Calculated properties

compound; space group; functional; result
B2InTa3; P63/mmc; DFT-r2SCAN; unit cell volume (12 atoms) 179.5 Å³
IrPt; R-3m; DFT-PBEsol; unit cell volume (hexagonal axes, 6 atoms) 87.20 Å³